Calculated properties

We ran spin-polarised G₀W₀@HSE06 on triclinic copper tin oxide (CuSnO$_{3}$) [#2] (start: HSE06) and found that its energy of the lowest unoccupied d state relative to the CBM (G0W0 on HSE06) is 0.60 eV.